DFT results

| crystal | symmetry | case | functional | net magnetization [Bohr magnetons per atom] |
|---|---|---|---|---|
| TiMoSe$_{2}$Te$_{2}$ | P2/m | in the unit cell of HfTiSe$_{2}$Te$_{2}$ | rVV10 | 0.34 |